Al3InP4 (space group Pmm2, no. 25)
functional: HSE06
conventional cell volume: 173.4 Å³
number of atoms in the cell: 8

VAg2O4 (space group C2/m, no. 12)
functional: r2SCAN
conventional cell volume: 368.8 Å³
number of formula units Z: 4

HgO (space group R3m, no. 160)
functional: SevenNet-l3i5 (machine-learned potential)
conventional cell volume (hexagonal axes): 326.9 Å³
number of atoms in the cell: 18

D024 HfPd3 (space group P63/mmc)
functional: AM05
cell volume (Z = 4): 246.2 Å³

VW3S8 (space group P-6m2, no. 187)
functional: LDA
remark: doubtful
unit cell volume (12 atoms): 199.6 Å³

Al4La4SeS (space group C2/m, no. 12)
functional: PBEsol
volume of the unit cell: 504.6 Å³
number of atoms in the cell: 20

WGa3Al3O12 (space group R3, no. 146)
functional: optB86b-vdW
unit cell volume (hexagonal axes): 551.5 Å³
number of atoms in the cell: 57
volume per atom: 9.676 Å³

SnAu (space group P4/mmm, no. 123)
functional: PBEsol
volume of the unit cell (Z = 1): 42.38 Å³
volume per atom: 21.19 Å³

Mo3WTa2C3N3 (space group P31m, no. 157)
functional: r2SCAN
volume of the unit cell: 124.3 Å³
number of formula units Z: 1
volume per atom: 10.36 Å³

hR24-WB3 (space group R-3m)
functional: PET-MAD-S 1.6 (machine-learned potential)
cell volume V (hexagonal axes): 219.8 Å³
number of atoms in the cell: 24

Mo4Ru5Ag (space group C2/m)
functional: r2SCAN
volume of the unit cell: 293.2 Å³
number of formula units Z: 2

Pb4SnSeTe4 (space group C2/m, no. 12)
functional: HSE06
unit cell volume (Z = 2): 659.8 Å³
volume per atom: 32.99 Å³

Fe2AsP (space group P21/m, no. 11)
functional: r2SCAN
cell volume V (8 atoms): 101.1 Å³

KRhSe2 (space group R-3m)
functional: PET-OMat-S (machine-learned potential)
unit cell volume (hexagonal axes, Z = 3): 280.8 Å³

Zn3Ir2Ba (space group P6/mmm, no. 191)
functional: r2SCAN
volume of the unit cell: 114.1 Å³
number of formula units Z: 1

Fr3Ge2Cl7 (space group I4/mmm, no. 139)
functional: r²SCAN+rVV10
cell volume: 769.9 Å³
number of formula units Z: 2
volume per atom: 32.08 Å³

TaTi3C3N (space group Pm-3m, no. 221)
functional: r2SCAN
unit cell volume (Z = 1): 82.00 Å³

Fe2NaOF5 (space group Pmc21, no. 26)
functional: r²SCAN+U
volume of the conventional unit cell (Z = 2): 221.0 Å³
volume per atom: 12.28 Å³

Ga2SeS (space group R3m, no. 160)
functional: HSE06+D3
volume of the unit cell (hexagonal axes): 267.7 Å³
number of formula units Z: 3
volume per atom: 22.31 Å³

2H-VTe2
functional: rVV10
volume of the conventional unit cell (6 atoms): 158.3 Å³

HfSi2C3 (space group Imm2, no. 44)
functional: PBEsol
unit cell volume (12 atoms): 143.3 Å³

Co2MgSbO6 (space group R3, no. 146)
functional: r²SCAN+U
volume of the unit cell (hexagonal axes, 30 atoms): 309.6 Å³

TiRhGe (space group P63/mmc)
functional: PET-OMAD-S (machine-learned potential)
unit cell volume (6 atoms): 85.93 Å³
volume per atom: 14.32 Å³

TiCu4Zn3 (space group P4/mmm)
functional: r2SCAN
unit-cell volume: 102.9 Å³
number of atoms in the cell: 8

Hf2AgCuK2S6 (space group Amm2, no. 38)
functional: r2SCAN
cell volume (24 atoms): 527.9 Å³

TiSn2VSe3S5 (space group Pm)
functional: r²SCAN+D3(BJ)
conventional cell volume: 264.5 Å³
number of atoms in the cell: 12

AlInSe2 (space group I4/mcm, no. 140)
functional: HSEsol
cell volume: 396.8 Å³
number of formula units Z: 4

cubic perovskite CdCsF3
functional: r2SCAN
cell volume V: 90.37 Å³
number of atoms in the cell: 5
volume per atom: 18.07 Å³

Sn2Pd2Sc (space group Pmmn, no. 59)
functional: r2SCAN
unit cell volume (Z = 2): 202.8 Å³

NbZr2Si2 (space group P4/mbm, no. 127)
functional: r2SCAN
unit cell volume (Z = 2): 177.4 Å³

CaN2 (space group I4/mmm, no. 139)
functional: r2SCAN
unit cell volume: 77.40 Å³
number of formula units Z: 2

InBi (space group P42/mnm)
functional: SCAN+rVV10
unit cell volume: 315.9 Å³
number of formula units Z: 4